Computed values

- GaPO3S (P1): DFT-r2SCAN hull distance 57 meV/atom, atomization energy per atom 4.77 eV per atom, D_calc 2.98 g/cc
- KBiP4O12 (P2_1): DFT-r2SCAN hull distance 0.0 meV/atom, atomization energy per atom 5.07 eV per atom, D_calc 3.82 g/cc, ΔHf (incl. SOC) -2.219 eV per atom
- Cs2Mg3H8 (C2/m): DFT-r2SCAN hull distance 34 meV/atom, atomization energy per atom 2.22 eV per atom, D_calc 2.64 g/cc
- LiGaSi (F-43m): DFT-r2SCAN hull distance 44 meV/atom, atomization energy per atom 3.24 eV per atom, D_calc 3.51 g/cc